## Ni2PdO4 (Cmmm)
r²SCAN-L results
net magnetic moment: 0.00 μB/formula unit

## Ba3Pt2Zn2As4 (P-3m1)
r2SCAN results
total magnetic moment per formula unit: 0.00 μB

## La3TiAl2O9 (P4/mmm)
PBEsol results
remark: another spin order may be lower
magnetic moment: 0.69 μB/formula unit

## B3 magnesium telluride
r2SCAN results
magnetic moment: 0.00 μB/formula unit